Compound  Symmetry  Functional  Result
CdHg2ZnTe4 (cadmium mercury zinc telluride)  Pm, no. 6  PET-OMAD-S+D3(BJ) (machine-learned potential)  volume of the conventional unit cell 252.0 Å³; number of formula units Z 1
In2CuCrS4 (indium copper chromium sulfide)  Amm2, no. 38  r²SCAN  cell volume V (16 atoms) 359.8 Å³
Si4Ge3C  P-43m, no. 215  r²SCAN  unit cell volume 144.1 Å³; number of formula units Z 1
K2AgNiF6 (potassium silver nickel fluoride)  Fm-3m, no. 225  PBE+U  conventional cell volume 606.0 Å³; number of atoms in the cell 40; volume per atom 15.15 Å³